[r²SCAN+rVV10] InSnSb (indium tin antimonide) in No. 8: reflectance (λ = 450 nm) = 78 %, reflectance (λ = 550 nm) = 78 %, reflectance (λ = 633 nm) = 77 %, reflectance (λ = 650 nm) = 76 %
[r²SCAN] LaAlS3 (lanthanum aluminum sulfide) in No. 33: conduction-band density-of-states effective mass = 2.8 m_e, 300 K effective density of conduction-band states N_C = 1.2e+20 cm^-3, spacing of the two lowest CBs = 0.00 eV, effective mass of a hole (m*_h) = 3.3 m_e, m*_DOS,h = 3.8 m_e, VB effective density of states at 300 K = 1.8e+20 cm^-3
[r²SCAN + spin-orbit coupling] Li2Nb4O11 (lithium niobium oxide) in No. 15, holes: (S²σ/τ)_max at T = 300 K = 11 ×10¹⁰ W/(m K² s), (S²σ/τ)_max at T = 600 K = 21 ×10¹⁰ W/(m K² s), (S²σ/τ)_max at T = 900 K = 24 ×10¹⁰ W/(m K² s)
[HSE06] Ir-Ni compound Ir5Ni in No. 123: lowest zone-centre optic mode frequency (negative when imaginary) = 83.61 cm^-1
[r²SCAN] ThCd2Pb in P4/mmm: (ρλ)_max (worst transport axis) = 16.2 ×10⁻¹⁶ Ω m²
[r²SCAN+rVV10] Ra2Sb (radium antimonide) in No. 139: crystal density = 6.76 g/cm3, E_hull (compound itself excluded from the hull) = 46 meV/atom, cohesive energy of the solid = 2.99 eV/atom, electronic density of states at the Fermi level N(E_F) = 0.50 per eV per atom
[TM] Fe2Si (diiron silicide) in No. 164, +1% biaxial strain parallel to (0001): calculated E_g = 0.00 eV
[PBEsol] Au-Al compound Au4Al3 in No. 139: E_f = -0.40 eV/atom